First-principles data

| formula | space group | case | method | remark | result |
|---|---|---|---|---|---|
| InSb2Se | C2/m, #12 | - | HSE06+SOC | - | mean electron mass 0.28 electron masses |
| film of ZnGeAs2(100) on CdSnP2(100), fit 2 | - | - | r²SCAN+rVV10 | - | work of separation 2.08 J/m²; shortest distance across 2.35 Å |
| Al3LaGe2 | P63/mmc, #194 | - | r2SCAN | - | states at the Fermi level per eV per atom of its element (La 5d) 0.40; states at the Fermi level per eV per atom of its element (La 4f) 0.18; states at the Fermi level per eV per atom of its element (Al 3p) 0.28; states at the Fermi level per eV per atom of its element (Ge 4s) 0.087; states at the Fermi level per eV per atom of its element (Ge 4p) 0.17 |
| SnMn2ZnO6 | R3, #146 | - | HSE06 | - | calculated least direct gap 1.65 eV; calculated band gap with spin-orbit coupling 1.52 eV |
| CSi5 | C222, #21 | - | r2SCAN | - | density 2.582 g/cm³; mean distance to the nearest neighbour 2.101 Å; lattice constant a 5.060 Å; lattice constant b 15.15 Å; lattice constant c 5.117 Å; mean distance from the C site to its 4 nearest neighbours 1.997 Å |
| 4H-SiC | P63mc | Be on Si's site next to interstitial O | HSE06 | Be_Si–O_i can rearrange into a lower defect | net spin moment (charge 0) 0 μB; net spin moment (charge -1) 1 μB; net spin moment (charge -2) 0 μB |
| SnZnAg2TeS3 | Cm, #8 | - | r²SCAN and r²SCAN+rVV10 | - | electronic permittivity 8.03; ionic permittivity 2.87; refractive index 2.83; birefringence 0.050; reflectance below the gap 0.229; electronic polarisability 32.7 Å³ per formula unit |
| Cd6Te5Se | P31m, #157 | - | LDA | doubtful: it includes the strain energy of another functional's geometry | energy of formation -0.36 eV per atom |